Calculated properties

Q: What does HSE06 hybrid DFT give for a substitutional copper impurity at the cadmium site (site 4 of 4) in Cd<sub>2</sub>HgS<sub>3</sub> (space group #8) (1 out of 12)?
A: The computed largest energy gap near the Fermi level is 0.730 eV and the largest on-site spin moment is 0.335 μ_B.

In experiments on undoped MgO (magnesia, Fm-3m), the band gap is 7.8 eV.
Q: What does B1WC give for a neutral oxygen monovacancy (site 1 of 3) in MgO (space group #72) (48 atoms/cell) (remark: doubtful)?
A: The computed largest energy gap near the Fermi level is 2.378 eV.

Task: estimate the HSE06 hybrid DFT result for neutral antisite indium on the gallium sublattice (site 3 of 3) in ordered In<sub>0.5</sub>Ga<sub>0.5</sub>As<sub>0.5</sub>Sb<sub>0.5</sub> (space group #25) (24 atoms/cell).
Answer: computed largest energy gap near the Fermi level 0.247 eV and computed HOMO-LUMO gap 0.247 eV

Task: estimate the HSE06 hybrid DFT result for a substitutional silicon impurity at the arsenic site (site 1 of 2) in ordered AlAs<sub>0.4</sub>Sb<sub>0.6</sub> (space group #8) (1 out of 6).
Answer: computed largest energy gap near the Fermi level 1.536 eV and computed HOMO-LUMO gap 0.000 eV

Task: estimate the r2SCAN meta-GGA result for Cd substituting for Na in Cs3Na3As2 (space group R-3m) (1 in 12).
Answer: computed largest energy gap near the Fermi level 0.541 eV and computed HOMO-LUMO gap 0.000 eV

Q: What does HISS give for a substitutional thallium impurity at the indium site in BiInO<sub>3</sub> (space group #62) (with 12.5% thallium)?
A: The computed largest energy gap near the Fermi level is 3.889 eV and the computed HOMO-LUMO gap is 3.889 eV.

As measured, Y2O3 (Ia-3) has a band gap of 5.6 eV (approximate value).
Q: What does PBEsol0 give for monoclinic Y2O3 (space group C2/m)?
A: The computed largest energy gap near the Fermi level is 6.350 eV and the computed HOMO-LUMO gap is 6.350 eV.

Experimentally, SnO2 (P42/mnm) has a band gap of 3.5 eV (n-type electrode).
Task: estimate the GGA-PBEsol result for a neutral interstitial hydrogen atom in SnO<sub>2</sub> (space group #62) (48 atoms/cell).
Answer: computed largest energy gap near the Fermi level 1.336 eV and computed HOMO-LUMO gap 0.000 eV

Task: estimate the N12 result for a substitutional arsenic impurity at the phosphorus site (site 2 of 5) in InAl<sub>5</sub>P<sub>5</sub>Sb (space group #8) (1 out of 15).
Answer: computed largest energy gap near the Fermi level 0.961 eV and computed HOMO-LUMO gap 0.961 eV

In experiments on AlN (P63mc), the band gap is 6.28 eV (hexagonal, 0 K).
Task: estimate the HSE06 hybrid DFT result for wurtzite AlN (space group #186).
Answer: computed largest energy gap near the Fermi level 5.597 eV and computed HOMO-LUMO gap 5.597 eV

Q: What does GGA-PBEsol give for a substitutional nitrogen impurity at the oxygen site (site 1 of 3) in Ba<sub>3</sub>WO<sub>6</sub> (space group #14) (with 4.17% nitrogen) (remark: doubtful)?
A: The computed largest energy gap near the Fermi level is 1.571 eV.

Experiment gives Li2O (Fm-3m) a band gap of 8.0 eV (single crystal).
Task: estimate the r2SCAN0+SOC result for anticotunnite Li<sub>2</sub>O.
Answer: computed largest energy gap near the Fermi level 9.027 eV and computed HOMO-LUMO gap 9.027 eV